Computed values

CuAu-ordered AlGaN2 (P-4m2) / PW91 / volume of the unit cell (4 atoms): 44.75 Å³ / volume per atom: 11.19 Å³
WNi3Ru (Cm) / GGA-PBEsol / unit cell volume: 120.2 Å³ / number of formula units Z: 2
Sr5VSb4 (Cmc21) / r²SCAN / conventional cell volume (Z = 4): 1524 Å³
tungsten aluminum gallium sulfide W2AlGaS8 (Cm, #8) / SevenNet-0 (machine-learned potential) / cell volume V: 481.6 Å³ / number of formula units Z: 2
cubic niobium-three-tin / LAK / cell volume: 156.0 Å³ / number of formula units Z: 2
Fe13Co3 (P4/mmm) / EAM (force field) / conventional cell volume: 185.4 Å³ / number of atoms in the cell: 16
VS (P-6m2) / r²SCAN / volume of the unit cell: 26.26 Å³ / number of formula units Z: 1
hafnium vanadium nitride HfV2N3 (P-3m1, #164) / GGA-PBEsol / cell volume V (6 atoms): 56.68 Å³
tantalum titanium carbide TaTiC (P3m1, #156) / r²SCAN / volume of the unit cell (3 atoms): 40.23 Å³
scandium(III) nitride (Fm-3m, #225) / LDA / cell volume: 86.46 Å³ / number of atoms in the cell: 8 / volume per atom: 10.81 Å³
barium metaniobate (Pbcn, #60) / GGA-PBEsol / unit cell volume: 517.4 Å³ / number of atoms in the cell: 36
Ti6AlSiC4 (P-6m2, #187) / HSE12s / unit-cell volume: 145.0 Å³ / number of atoms in the cell: 12
intermetallic CoAl3 (P4/mmm, #123) / GGA-PBE / unit cell volume: 56.74 Å³ / number of formula units Z: 1
Hf2Fe2Zn (Immm) / r²SCAN / volume of the conventional unit cell (Z = 2): 153.5 Å³
AsN9 (P21/c, #14) / r²SCAN / cell volume V (Z = 4): 590.4 Å³
intermetallic Nb2AgAuIn2 (Amm2, #38) / r²SCAN / cell volume (Z = 2): 225.7 Å³